rhombohedral BaHfTe2 (space group R-3, No. 148)
functional: DFT (r2SCAN)
density: 6.44 g/cm³
energy above competing phases: 196 meV/atom
cohesive energy: 4.50 eV/atom

cubic Ti6Ga2H (space group Fm-3m, No. 225)
functional: DFT (r2SCAN)
density: 5.46 g/cm³
energy above competing phases: -2 meV/atom
cohesive energy: 4.41 eV/atom
states at Fermi level: 0.53 per eV per atom

amorphous Fe75B10P10Co5
functional: DFT (r2SCAN)
remark: a learned potential made the glass
density: 7.28 g/cm³

fcc Fe (space group Fm-3m, No. 225)
functional: DFT (r2SCAN)
density: 7.64 g/cm³
energy above competing phases: 102 meV/atom
cohesive energy: 4.56 eV/atom
states at Fermi level: 0.76 per eV per atom
experiment: density 7.65 g/cm³ (γ, fcc, high-temperature phase), cohesive energy 95.2 kcal/mol, or 4.13 eV per atom (γ, standard sublimation enthalpy)

Mn3Sb (space group P63/mmc)
functional: DFT (r2SCAN)
density: 7.20 g/cm³
energy above competing phases: 101 meV/atom
cohesive energy: 3.09 eV/atom
states at Fermi level: 0.69 per eV per atom

orthorhombic PbSi4 (space group Imm2, No. 44)
functional: DFT (r2SCAN)
density: 4.544 g/cm³
mean distance to the nearest neighbour: 2.404 Å
lattice constant a: 4.030 Å
lattice constant b: 20.30 Å
lattice constant c: 5.709 Å
mean distance from the Pb site to its 4 nearest neighbours: 2.629 Å

tetragonal MgMnSi (space group P4/nmm, No. 129)
functional: DFT (r2SCAN)
density: 3.56 g/cm³
energy above competing phases: 33 meV/atom
cohesive energy: 3.45 eV/atom
states at Fermi level: 0.39 per eV per atom

monoclinic AlVO4 (space group P2/c, No. 13)
functional: hybrid DFT (HSE06)
density: 4.346 g/cm³
mean distance to the nearest neighbour: 1.791 Å
lattice constant a: 4.342 Å
lattice constant b: 5.344 Å
lattice constant c: 4.674 Å
β of the conventional cell: 90.06 °